Calculations on SeSi3Y4 (space group I4/mmm, no. 139) (start: r²SCAN) with G0W0 from r2SCAN yield a lifetime of electrons at 2 eV by G0W0 of 7.9 fs, an inelastic mean free path of electrons at 2 eV by G0W0 of 5.9 nm, a lifetime of holes at 2 eV by G0W0 of 1.4 fs, an inelastic mean free path of holes at 2 eV by G0W0 of 0.4 nm and an inelastic mean free path of electrons at 5 eV by G0W0 of 0.9 nm. With G0W0 from r2SCAN, we obtain for ReGe2 (space group C2/m) (start: r²SCAN) a lifetime of electrons at 2 eV by G0W0 of 9.4 fs, an inelastic mean free path of electrons at 2 eV by G0W0 of 3.7 nm, a lifetime of holes at 2 eV by G0W0 of 5.4 fs, an inelastic mean free path of holes at 2 eV by G0W0 of 1.7 nm and an inelastic mean free path of electrons at 5 eV by G0W0 of 1.8 nm. With G0W0 from r2SCAN, we obtain for C2MgW (space group R-3m, no. 166) a lifetime of electrons at 2 eV by G0W0 of 9.5 fs, an inelastic mean free path of electrons at 2 eV by G0W0 of 3.5 nm, an inelastic mean free path of electrons at 5 eV by G0W0 of 1.9 nm, a lifetime of holes at 2 eV by G0W0 of 5.0 fs and an inelastic mean free path of holes at 2 eV by G0W0 of 3.0 nm. Calculations on Cu2Ga3 (space group P-3m1, no. 164) with G0W0 from r2SCAN yield a lifetime of electrons at 2 eV by G0W0 of 11.4 fs, an inelastic mean free path of electrons at 2 eV by G0W0 of 14.9 nm, an inelastic mean free path of electrons at 5 eV by G0W0 of 3.82 nm, a lifetime of holes at 2 eV by G0W0 of 14.8 fs and an inelastic mean free path of holes at 2 eV by G0W0 of 13.1 nm.